Formula & Space group & Case & Theory & Remark & Result \\
\hline
NiPd2 & Immm & - & r2SCAN & - & density 10.91 g/cm^3; cohesive energy of the solid 4.27 eV/atom; total DOS at the Fermi energy 0.79 per eV per atom \\
MgCd$_{2}$Se$_{2}$S & No. 36 & promethium replacing cadmium (Pm$_{Cd}$) & r2SCAN+rVV10 with HSE06 band edges & 4f levels left out & trap level E$_{t}$ − E$_{v}$ (+1/0) 2.43 eV; donor ionization energy (+1/0) 0.04 eV \\
Sb$_{0.36}$Te$_{0.34}$Se$_{0.3}$ glass & - & - & r2SCAN+rVV10 & a learned potential made the glass & harmonic specific heat at 500 K 0.223 J/(g K); harmonic specific heat at 600 K 0.223 J/(g K) \\
F-43m AlSb(110) on Im-3 CoSb3(110) & - & - & r2SCAN+rVV10 with HSE06 band edges & - & hole barrier from AlSb into CoSb$_{3}$ -0.516 eV \\
Ba$_{3}$RhSe$_{5}$ & No. 190 & - & r2SCAN & - & density 5.90 g/cm^3; energy relative to competing phases 98 meV per atom; cohesive energy of the solid 4.35 eV/atom \\
Zr$_{2}$CoGe$_{2}$ & No. 12 & - & r2SCAN & - & avg. Bader vol. (Zr) 15.3 Å3; avg. Bader vol. (Co) 14.0 Å3; avg. Bader vol. (Ge) 19.9 Å3 \\
P-4m2 InGaP$_{2}$ (100) [zincblende (110)]/F-43m BAs (110) & - & - & r2SCAN+rVV10 with HSE06 band edges & - & hole barrier from InGaP$_{2}$ into BAs -0.365 eV; electron barrier from BAs into InGaP$_{2}$ -0.339 eV \\
Mn$_{3}$W(PO$_{4}$)$_{6}$ & No. 146 & - & r2SCAN+U & - & ab-plane effective electron mass 2.6 m₀; effective electron mass in the c direction 2.2 m₀ \\
Cd$_{7}$S$_{2}$Te$_{5}$ & No. 160 & - & r2SCAN+rVV10 & - & calculated energy gap 0.55 eV \\
LaY$_{2}$P$_{3}$ & No. 71 & - & r2SCAN & - & La 5d partial density of states at the Fermi level per eV per La atom 0.055; La 4f partial density of states at the Fermi level per eV per La atom 0.016; Y 4d partial density of states at the Fermi level per eV per Y atom 0.045; P 3p partial density of states at the Fermi level per eV per P atom 0.058 \\
YScZn$_{2}$ & No. 123 & - & r2SCAN & - & mean Bader effective charge Q$_{B}$ of Y 1.47 e; mean Bader effective charge Q$_{B}$ of Sc 1.45 e; mean Bader effective charge Q$_{B}$ of Zn -1.46 e \\
V$_{3}$B$_{4}$ & No. 71 & -1.5% uniaxial deformation along [001] & r2SCAN+rVV10 & - & density of states within about 0.2 eV of the Fermi energy 0.383 states/eV per atom \\